DFT results

r²SCAN run on Au2ZnSn [Pmmn] finished: Au–Zn nearest-neighbor distance = 2.66 Å, Au–Sn nearest-neighbor distance = 2.82 Å
r²SCAN run on Rh₂Ga [Pnma, #62] finished: ρλ product along the least favorable axis = 24.4 ×10⁻¹⁶ Ω m²
r²SCAN run on Ca₂RhIrSi₂ [Ibam, #72] finished: Ca 3d projected DOS at the Fermi level (states/eV per Ca atom) = 0.50, Rh 4d projected DOS at the Fermi level (states/eV per Rh atom) = 0.24, Ir 5d projected DOS at the Fermi level (states/eV per Ir atom) = 0.27, Si 3p projected DOS at the Fermi level (states/eV per Si atom) = 0.30
r²SCAN run on Zr2V2C3 [C2/m], (001) surface, ending in V over C finished: isotropic surface stress f (tensile positive) = 2.0 N/m